Measured properties

composition & method & volume of the conventional unit cell [Å³] \\
\hline
ZnPdF6 (LiSbF6 type, R-3, hexagonal axes, Z = 3) & experiment & 290.5 \\